Computed values

β-CrPO4
functional: r2SCAN+U
V_zz at the Cr nucleus: -6.48 ×10²¹ V/m²
η of the EFG at Cr: 0.11
magnitude of e²qQ/h at the Cr site: 23.5 MHz
position of the highest-frequency peak in the chromium NQR spectrum: 11.8 MHz
V_zz at the P nucleus: -2.25 ×10²¹ V/m²
η of the EFG at P: 0.69

tetragonal YAsSe (space group P4/nmm)
functional: r2SCAN meta-GGA
V_zz at the Se nucleus: -3.89 ×10²¹ V/m²
η of the EFG at Se: 0.00

rhombohedral K2LiAsI6 (space group R-3)
functional: r2SCAN+rVV10
V_zz at the I nucleus: 48.6 ×10²¹ V/m²
η of the EFG at I: 0.02
magnitude of e²qQ/h at the I site: 808 MHz
position of the highest-frequency peak in the iodine NQR spectrum: 242 MHz

trigonal CsHgIrF6 (space group P312)
functional: r2SCAN meta-GGA
V_zz at the Cs nucleus: -7.72 ×10²¹ V/m²
η of the EFG at Cs: 0.00
magnitude of e²qQ/h at the Cs site: 0.640 MHz
position of the highest-frequency peak in the cesium NQR spectrum: 0.137 MHz
V_zz at the F nucleus: 13.1 ×10²¹ V/m²
η of the EFG at F: 0.74

tetragonal LiBiCu2O4 (space group P4/nmm)
functional: r2SCAN+U
V_zz at the Li nucleus: -0.112 ×10²¹ V/m²
η of the EFG at Li: 0.28
magnitude of e²qQ/h at the Li site: 0.109 MHz
position of the highest-frequency peak in the lithium NQR spectrum: 0.055 MHz
V_zz at the Bi nucleus: -50.3 ×10²¹ V/m²
η of the EFG at Bi: 0.10

tetragonal Ta3MoFe2 (space group P4/mmm)
functional: r2SCAN meta-GGA
V_zz at the Mo nucleus: 4.84 ×10²¹ V/m²
η of the EFG at Mo: 0.00
magnitude of e²qQ/h at the Mo site: 2.58 MHz
position of the highest-frequency peak in the molybdenum NQR spectrum: 0.773 MHz
V_zz at the Fe nucleus: -1.98 ×10²¹ V/m²
η of the EFG at Fe: 0.00

orthorhombic RbK2AgO2 (space group Pnnm)
functional: r2SCAN meta-GGA
V_zz at the Rb nucleus: 13.0 ×10²¹ V/m²
η of the EFG at Rb: 0.25
magnitude of e²qQ/h at the Rb site: 41.9 MHz
position of the highest-frequency peak in the rubidium NQR spectrum: 21.1 MHz
V_zz at the K nucleus: 4.73 ×10²¹ V/m²
η of the EFG at K: 0.12

rhombohedral LiTl4Np3Te8 (space group R-3m)
functional: r2SCAN+rVV10
V_zz at the Li nucleus: 0.00 ×10²¹ V/m²

tetragonal Ti3MnIr4 (space group P4/mmm)
functional: r2SCAN meta-GGA
V_zz at the Mn nucleus: 0.52 ×10²¹ V/m²
magnitude of e²qQ/h at the Mn site: 4.16 MHz
position of the highest-frequency peak in the manganese NQR spectrum: 1.25 MHz

orthorhombic LaAuOTe (space group Cmme)
functional: r2SCAN meta-GGA
V_zz at the La nucleus: 11.5 ×10²¹ V/m²
η of the EFG at La: 0.47
magnitude of e²qQ/h at the La site: 57.5 MHz
position of the highest-frequency peak in the lanthanum NQR spectrum: 12.0 MHz
V_zz at the O nucleus: -0.34 ×10²¹ V/m²
η of the EFG at O: 0.75

monoclinic Mg2AuGa (space group P21/m)
functional: r2SCAN meta-GGA
V_zz at the Ga nucleus: 8.21 ×10²¹ V/m²
η of the EFG at Ga: 0.32
magnitude of e²qQ/h at the Ga site: 34.0 MHz
position of the highest-frequency peak in the gallium NQR spectrum: 17.3 MHz

hexagonal Ce3CuSiS7 (space group P63)
functional: r2SCAN meta-GGA
V_zz at the Cu nucleus: 7.85 ×10²¹ V/m²
η of the EFG at Cu: 0.00
magnitude of e²qQ/h at the Cu site: 41.8 MHz
position of the highest-frequency peak in the copper NQR spectrum: 20.9 MHz
V_zz at the Si nucleus: -0.76 ×10²¹ V/m²
η of the EFG at Si: 0.00

Ca4PdIn (space group C2/c)
functional: r2SCAN meta-GGA
V_zz at the Pd nucleus: -11.4 ×10²¹ V/m²
η of the EFG at Pd: 0.14
magnitude of e²qQ/h at the Pd site: 182 MHz
position of the highest-frequency peak in the palladium NQR spectrum: 54.4 MHz
V_zz at the In nucleus: -6.78 ×10²¹ V/m²
η of the EFG at In: 0.76

GeVI4 (space group C2/m)
functional: r2SCAN+U+rVV10
V_zz at the Ge nucleus: 0.82 ×10²¹ V/m²
η of the EFG at Ge: 0.24
magnitude of e²qQ/h at the Ge site: 3.86 MHz
position of the highest-frequency peak in the germanium NQR spectrum: 0.641 MHz
V_zz at the V nucleus: 0.30 ×10²¹ V/m²
η of the EFG at V: 0.26

orthorhombic Lu2TiO5 (space group Pnma)
functional: r2SCAN meta-GGA
V_zz at the Ti nucleus: -5.61 ×10²¹ V/m²
η of the EFG at Ti: 0.63
magnitude of e²qQ/h at the Ti site: 33.5 MHz
position of the highest-frequency peak in the titanium NQR spectrum: 6.88 MHz

cubic Ra2ZrTiO6 (space group Fm-3m)
functional: r2SCAN meta-GGA
V_zz at the Ra nucleus: 0.00 ×10²¹ V/m²
V_zz at the Zr nucleus: 0.00 ×10²¹ V/m²
V_zz at the Ti nucleus: 0.00 ×10²¹ V/m²
V_zz at the O nucleus: 1.84 ×10²¹ V/m²
η of the EFG at O: 0.00
magnitude of e²qQ/h at the O site: 1.14 MHz